{"formula": "AgTaSb2S6", "sg": "P21/c, no. 14", "xc": "r2SCAN+rVV10", "magnetic moment [μB/formula unit]": 0.00}
{"formula": "YFeIn5", "sg": "P4/mmm", "xc": "AM05", "magnetic moment per formula unit [μB]": 0.00}
{"formula": "indium tin telluride InSn3Te4", "sg": "P4/mmm, no. 123", "xc": "DFT (r2SCAN)", "net magnetic moment [μB per formula unit]": 0.00}
{"formula": "magnesium manganese niobium oxide MgMn2NbO6", "sg": "P1, no. 1", "xc": "DFT (r2SCAN)", "remark": "another spin order may be lower", "magnetic moment [μB/formula unit]": 1.0}